Simulation summary

r2SCAN gives Ta2BAs (P63/mmc) a resistivity–mean free path product along the worst axis of 29.7 ×10⁻¹⁶ Ω m².
r2SCAN gives YFeNi4 (Cmmm) a resistivity–mean free path product along the worst axis of 14.1 ×10⁻¹⁶ Ω m² and a spin polarisation of the current of 32 %.
r2SCAN predicts that La5Co2Al3 (Cmcm) has a resistivity–mean free path product along the worst axis of 39.7 ×10⁻¹⁶ Ω m².
r2SCAN gives orthorhombic Ge2PtRb (Cmcm) a resistivity–mean free path product along the worst axis of 49.5 ×10⁻¹⁶ Ω m².
r2SCAN predicts that monoclinic OP2Sc6 (P2_1/c) has a resistivity–mean free path product along the worst axis of 40.0 ×10⁻¹⁶ Ω m².
r2SCAN predicts that Sc3CoRu2Sn3 (P-62m) has a resistivity–mean free path product along the worst axis of 25.2 ×10⁻¹⁶ Ω m² and a spin polarisation of the current of 23 %.
r2SCAN gives orthorhombic Al6Mn6Y (Imm2) a resistivity–mean free path product along the worst axis of 40.4 ×10⁻¹⁶ Ω m².
r2SCAN predicts that orthorhombic Ca2FePt2 (Immm) has a resistivity–mean free path product along the worst axis of 36.9 ×10⁻¹⁶ Ω m².
r2SCAN predicts that monoclinic Ir2Pt3Rh4 (C2/m) has a resistivity–mean free path product along the worst axis of 5.71 ×10⁻¹⁶ Ω m².
r2SCAN gives triclinic Au5HfPd4 (P-1) a resistivity–mean free path product along the worst axis of 22.7 ×10⁻¹⁶ Ω m².
r²SCAN+rVV10 predicts that Ac2C2I (C2/c) has a resistivity–mean free path product along the worst axis of 351 ×10⁻¹⁶ Ω m².
r2SCAN gives tetragonal CuLa2P3Pd4 (P-4m2) a resistivity–mean free path product along the worst axis of 64.0 ×10⁻¹⁶ Ω m².
r2SCAN predicts that tetragonal In5IrPu (P4/mmm) has a resistivity–mean free path product along the worst axis of 27.6 ×10⁻¹⁶ Ω m².
r2SCAN predicts that trigonal Hf3NbZn8 (P3m1) has a resistivity–mean free path product along the worst axis of 29.8 ×10⁻¹⁶ Ω m² and a spin polarisation of the current of 0.0 %.
r2SCAN predicts that Sr3Rh8B6 (Fmmm) has a resistivity–mean free path product along the worst axis of 24.1 ×10⁻¹⁶ Ω m².
r2SCAN predicts that rhombohedral Rh3Ti4 (R-3) has a resistivity–mean free path product along the worst axis of 17.9 ×10⁻¹⁶ Ω m².
r2SCAN predicts that Zr8Bi2S (C2/m) has a resistivity–mean free path product along the worst axis of 38.7 ×10⁻¹⁶ Ω m².
r2SCAN gives La5Ni2As (I4/mcm) a resistivity–mean free path product along the worst axis of 37.6 ×10⁻¹⁶ Ω m².
r2SCAN gives tetragonal AuBa2CaSr (P4/mmm) a resistivity–mean free path product along the worst axis of 40.3 ×10⁻¹⁶ Ω m².
r²SCAN+rVV10 gives monoclinic IrSe4Sn (C2/m) a resistivity–mean free path product along the worst axis of 56.3 ×10⁻¹⁶ Ω m².
r2SCAN gives monoclinic ordered Ti2Te2.5S0.5 (C2/m) a resistivity–mean free path product along the worst axis of 169 ×10⁻¹⁶ Ω m².
r2SCAN predicts that tetragonal Co2Ga2Sr (I4/mmm) has a resistivity–mean free path product along the worst axis of 312 ×10⁻¹⁶ Ω m².
r²SCAN+rVV10 gives monoclinic Au2Bi6PtRh (P2_1/c) a resistivity–mean free path product along the worst axis of 23.5 ×10⁻¹⁶ Ω m².
r2SCAN gives tetragonal InSr4Zn3 (I4/mmm) a resistivity–mean free path product along the worst axis of 21.6 ×10⁻¹⁶ Ω m².
r2SCAN predicts that TiMoPt2 (P4/mmm) has a resistivity–mean free path product along the worst axis of 10.5 ×10⁻¹⁶ Ω m².
r²SCAN+rVV10 gives monoclinic CaTe6Y5 (C2/m) a resistivity–mean free path product along the worst axis of 24.5 ×10⁻¹⁶ Ω m².
r2SCAN predicts that tetragonal Al2CuTi (P4/mmm) has a resistivity–mean free path product along the worst axis of 15.6 ×10⁻¹⁶ Ω m².
r2SCAN predicts that PdCu2Au9 (P4/mmm) has a resistivity–mean free path product along the worst axis of 10.7 ×10⁻¹⁶ Ω m².
r2SCAN predicts that rhombohedral Ca2Cu9Y (R-3m) has a resistivity–mean free path product along the worst axis of 15.9 ×10⁻¹⁶ Ω m².
r2SCAN gives rhombohedral C2NaO6Rb2 (R-3m) a resistivity–mean free path product along the worst axis of 194 ×10⁻¹⁶ Ω m² and a spin polarisation of the current of -100 %.
r2SCAN gives tetragonal AlPt2Zn (P4/mmm) a resistivity–mean free path product along the worst axis of 15.2 ×10⁻¹⁶ Ω m².
r2SCAN predicts that tetragonal Sn2Ta5V (P-4m2) has a resistivity–mean free path product along the worst axis of 20.8 ×10⁻¹⁶ Ω m².